DFT results

Within DFT-r2SCAN, ScRuPtGa (F-43m) is found to have a plasma frequency of 2.56 eV, a rms Fermi velocity of 6.23 ×10⁵ m/s and a resistivity times mean free path of 49.6 ×10⁻¹⁶ Ω m².
Y2MgRu (P4/mmm) was studied in DFT-r2SCAN, where its plasma frequency equals 3.64 eV, its rms Fermi velocity equals 4.61 ×10⁵ m/s, its resistivity times mean free path equals 18.6 ×10⁻¹⁶ Ω m², its lowest plasma frequency equals 3.28 eV, its highest plasma frequency equals 4.26 eV and its resistivity times mean free path along best axis equals 13.8 ×10⁻¹⁶ Ω m².
SrCuSn (Imm2, no. 44) was studied in DFT-r2SCAN, where its plasma frequency equals 2.66 eV, its rms Fermi velocity equals 4.25 ×10⁵ m/s, its resistivity times mean free path equals 31.9 ×10⁻¹⁶ Ω m², its lowest plasma frequency equals 1.64 eV, its highest plasma frequency equals 3.66 eV and its resistivity times mean free path along best axis equals 16.5 ×10⁻¹⁶ Ω m².
ScMg2 (C2/m, no. 12) was studied in DFT-r2SCAN, where its plasma frequency equals 3.25 eV, its rms Fermi velocity equals 3.98 ×10⁵ m/s, its resistivity times mean free path equals 20.4 ×10⁻¹⁶ Ω m², its lowest plasma frequency equals 2.81 eV, its highest plasma frequency equals 3.50 eV and its resistivity times mean free path along best axis equals 18.2 ×10⁻¹⁶ Ω m².
Within DFT-r2SCAN, Rh3BSb (P-1) is found to have a plasma frequency of 2.82 eV, a rms Fermi velocity of 3.70 ×10⁵ m/s, a resistivity times mean free path of 24.5 ×10⁻¹⁶ Ω m², a lowest plasma frequency of 2.02 eV, a highest plasma frequency of 3.53 eV and a resistivity times mean free path along best axis of 16.2 ×10⁻¹⁶ Ω m².
HfCoPt2 (I4/mmm, no. 139) was studied in DFT-r2SCAN, where its plasma frequency equals 4.65 eV, its rms Fermi velocity equals 5.52 ×10⁵ m/s, its resistivity times mean free path equals 14.0 ×10⁻¹⁶ Ω m², its lowest plasma frequency equals 4.17 eV, its highest plasma frequency equals 5.49 eV and its resistivity times mean free path along best axis equals 9.69 ×10⁻¹⁶ Ω m².
Within DFT-r2SCAN, Chevrel phase LuMo6S8 is found to have a plasma frequency of 1.51 eV, a rms Fermi velocity of 2.12 ×10⁵ m/s, a resistivity times mean free path of 46.8 ×10⁻¹⁶ Ω m², a lowest plasma frequency of 1.03 eV, a highest plasma frequency of 2.17 eV and a resistivity times mean free path along best axis of 22.5 ×10⁻¹⁶ Ω m².
Within r²SCAN+rVV10, HfNTe (Pmmn, no. 59) is found to have a plasma frequency of 4.66 eV, a rms Fermi velocity of 8.40 ×10⁵ m/s, a resistivity times mean free path of 21.4 ×10⁻¹⁶ Ω m², a lowest plasma frequency of 0.32 eV, a highest plasma frequency of 7.06 eV and a resistivity times mean free path along best axis of 11.2 ×10⁻¹⁶ Ω m².
Within DFT-r2SCAN, Hf3NiC (Cmcm, no. 63) is found to have a plasma frequency of 2.83 eV, a rms Fermi velocity of 2.72 ×10⁵ m/s, a resistivity times mean free path of 18.6 ×10⁻¹⁶ Ω m², a lowest plasma frequency of 1.89 eV, a highest plasma frequency of 3.68 eV and a resistivity times mean free path along best axis of 11.8 ×10⁻¹⁶ Ω m².
Pd2AgZn5 (I4/mmm) was studied in DFT-r2SCAN, where its plasma frequency equals 8.08 eV, its rms Fermi velocity equals 11.3 ×10⁵ m/s, its resistivity times mean free path equals 8.72 ×10⁻¹⁶ Ω m², its lowest plasma frequency equals 7.98 eV, its highest plasma frequency equals 8.13 eV and its resistivity times mean free path along best axis equals 8.49 ×10⁻¹⁶ Ω m².
InTe5 (Cm, no. 8) was studied in r²SCAN+rVV10, where its plasma frequency equals 4.88 eV, its rms Fermi velocity equals 6.86 ×10⁵ m/s, its resistivity times mean free path equals 14.8 ×10⁻¹⁶ Ω m², its lowest plasma frequency equals 3.93 eV, its highest plasma frequency equals 5.72 eV and its resistivity times mean free path along best axis equals 11.2 ×10⁻¹⁶ Ω m².
Y7InS5 (Cmcm, no. 63) was studied in DFT-r2SCAN, where its plasma frequency equals 2.55 eV, its rms Fermi velocity equals 3.45 ×10⁵ m/s, its resistivity times mean free path equals 28.3 ×10⁻¹⁶ Ω m², its lowest plasma frequency equals 1.99 eV, its highest plasma frequency equals 2.95 eV and its resistivity times mean free path along best axis equals 20.7 ×10⁻¹⁶ Ω m².